compound & space group & theory & result \\
\hline
cerium scandium antimonide (CeScSb) & I4/mmm & r2SCAN+rVV10 & interband ε2 (3 eV) 12; interband ε2 (5 eV) 7.5 \\
intermetallic CoNi$_6$Rh & P4/mmm & r2SCAN & interband ε2 (0.5 eV) 62; interband ε2 (0.75 eV) 40; interband ε2 (1 eV) 38; interband ε2 (1.25 eV) 42; interband ε2 (1.5 eV) 33; interband ε2 (2 eV) 26 \\
intermetallic IrPd$_2$Pt & P4mm & r2SCAN & interband ε2 (0.5 eV) 187; interband ε2 (0.75 eV) 114; interband ε2 (1 eV) 76; interband ε2 (1.25 eV) 49; interband ε2 (1.5 eV) 36; interband ε2 (2 eV) 24 \\
intermetallic CaIr$_2$Ga$_2$ & P4/nmm & r2SCAN & interband ε2 (3 eV) 11; interband ε2 (5 eV) 4.9 \\
intermetallic TiCu$_5$Zn$_2$ & I4/mmm & r2SCAN & interband ε2 (3 eV) 21; interband ε2 (5 eV) 6.3 \\
intermetallic FePtAu$_2$ & P4mm & r2SCAN & interband ε2 (0.5 eV) 76; interband ε2 (0.75 eV) 38; interband ε2 (1 eV) 31; interband ε2 (1.25 eV) 23; interband ε2 (1.5 eV) 26; interband ε2 (2 eV) 21 \\
AgAu3Si & Amm2 & r2SCAN & interband ε2 (3 eV) 8.2; interband ε2 (5 eV) 5.4 \\
Y6Ge2PS3 & C2/m & r2SCAN & interband ε2 (3 eV) 7.6; interband ε2 (5 eV) 7.0 \\
intermetallic V$_3$Mn & Cmcm & r2SCAN & interband ε2 (0.5 eV) 74; interband ε2 (0.75 eV) 57; interband ε2 (1 eV) 37; interband ε2 (1.25 eV) 26; interband ε2 (1.5 eV) 26; interband ε2 (2 eV) 25 \\
SrSn2P2 & R-3m & r2SCAN+rVV10 & interband ε2 (0.5 eV) 1.6; interband ε2 (0.75 eV) 3.5; interband ε2 (1 eV) 5.9; interband ε2 (1.25 eV) 10; interband ε2 (1.5 eV) 14; interband ε2 (2 eV) 12 \\
zirconium iridium silicide (Zr$_2$IrSi$_2$) & C2/m & r2SCAN & interband ε2 (3 eV) 15; interband ε2 (5 eV) 10 \\
yttrium palladium telluride (Y$_2$PdTe) & R$\bar{3}$m & r2SCAN+rVV10 & interband ε2 (0.5 eV) 46; interband ε2 (0.75 eV) 29; interband ε2 (1 eV) 21; interband ε2 (1.25 eV) 18; interband ε2 (1.5 eV) 8.7; interband ε2 (2 eV) 3.8 \\
intermetallic Y$_6$GaAl$_2$ & Immm & r2SCAN & interband ε2 (0.5 eV) 65; interband ε2 (0.75 eV) 43; interband ε2 (1 eV) 38; interband ε2 (1.25 eV) 30; interband ε2 (1.5 eV) 23; interband ε2 (2 eV) 17 \\
intermetallic Sc$_5$PdAl$_4$ & P4/mmm & r2SCAN & interband ε2 (0.5 eV) 25; interband ε2 (0.75 eV) 29; interband ε2 (1 eV) 26; interband ε2 (1.25 eV) 29; interband ε2 (1.5 eV) 31; interband ε2 (2 eV) 25 \\
scandium niobium nitride (Sc$_4$NbN$_5$) & Immm & r2SCAN & interband ε2 (0.5 eV) 1.8; interband ε2 (0.75 eV) 1.0; interband ε2 (1 eV) 12; interband ε2 (1.25 eV) 19; interband ε2 (1.5 eV) 17; interband ε2 (2 eV) 4.2 \\
La8Al2Sn & Immm & r2SCAN & interband ε2 (0.5 eV) 93; interband ε2 (0.75 eV) 59; interband ε2 (1 eV) 43; interband ε2 (1.25 eV) 39; interband ε2 (1.5 eV) 34; interband ε2 (2 eV) 21 \\
intermetallic Y$_3$Ag$_4$Zn$_4$ & Immm & r2SCAN & interband ε2 (3 eV) 3.9; interband ε2 (5 eV) 6.1 \\
intermetallic Y$_2$RhPtIn$_4$ & Amm2 & r2SCAN & interband ε2 (3 eV) 14; interband ε2 (5 eV) 7.8 \\
intermetallic ScPdGa & P6$_3$/mmc & r2SCAN & interband ε2 (0.5 eV) 50; interband ε2 (0.75 eV) 26; interband ε2 (1 eV) 20; interband ε2 (1.25 eV) 16; interband ε2 (1.5 eV) 14; interband ε2 (2 eV) 15 \\
SrCaAg2Zn2 & P-3m1 & r2SCAN & interband ε2 (3 eV) 3.7; interband ε2 (5 eV) 2.8 \\
intermetallic ScPdAgGa & F$\bar{4}$3m & r2SCAN & interband ε2 (3 eV) 9.8; interband ε2 (5 eV) 12 \\
lanthanum rhodium silicide (La$_3$Rh$_4$Si$_2$) & C2/m & r2SCAN & interband ε2 (3 eV) 14; interband ε2 (5 eV) 7.0 \\
palladium telluride (PdTe$_4$) & Pmna & r2SCAN+rVV10 & interband ε2 (0.5 eV) 69; interband ε2 (0.75 eV) 47; interband ε2 (1 eV) 33; interband ε2 (1.25 eV) 39; interband ε2 (1.5 eV) 44; interband ε2 (2 eV) 28 \\
intermetallic TaW$_3$Mo$_4$ & Pmmm & r2SCAN & interband ε2 (3 eV) 24; interband ε2 (5 eV) 23 \\
hafnium zirconium palladium silicide (Hf$_2$ZrPd$_4$Si$_4$) & Immm & r2SCAN & interband ε2 (0.5 eV) 66; interband ε2 (0.75 eV) 33; interband ε2 (1 eV) 28; interband ε2 (1.25 eV) 27; interband ε2 (1.5 eV) 26; interband ε2 (2 eV) 19 \\
intermetallic Ta$_5$Nb$_4$Rh & P4/mmm & r2SCAN & interband ε2 (3 eV) 16; interband ε2 (5 eV) 18 \\
intermetallic Ca$_2$Ag$_5$Au$_4$ & Fmmm & r2SCAN & interband ε2 (3 eV) 4.3; interband ε2 (5 eV) 4.1 \\
intermetallic Ta$_3$NbOs$_2$ & Cmmm & r2SCAN & interband ε2 (0.5 eV) 49; interband ε2 (0.75 eV) 39; interband ε2 (1 eV) 35; interband ε2 (1.25 eV) 43; interband ε2 (1.5 eV) 39; interband ε2 (2 eV) 35 \\
intermetallic ScRuAl$_2$ & P2$_1$/m & r2SCAN & interband ε2 (0.5 eV) 38; interband ε2 (0.75 eV) 35; interband ε2 (1 eV) 33; interband ε2 (1.25 eV) 28; interband ε2 (1.5 eV) 25; interband ε2 (2 eV) 19 \\
Ca2IrGa3 & P63/mmc & r2SCAN & interband ε2 (0.5 eV) 48; interband ε2 (0.75 eV) 28; interband ε2 (1 eV) 19; interband ε2 (1.25 eV) 19; interband ε2 (1.5 eV) 17; interband ε2 (2 eV) 20 \\
scandium nickel silicide (Sc$_3$Ni$_2$Si$_3$) & Cmcm & r2SCAN & interband ε2 (3 eV) 13; interband ε2 (5 eV) 8.9 \\
C$_{14}$H$_{16}$AuS$_6$ & P$\bar{1}$ & r2SCAN+rVV10 & interband ε2 (0.5 eV) 0.57; interband ε2 (0.75 eV) 8.5; interband ε2 (1 eV) 0.44; interband ε2 (1.25 eV) 0.29; interband ε2 (1.5 eV) 0.63; interband ε2 (2 eV) 0.16 \\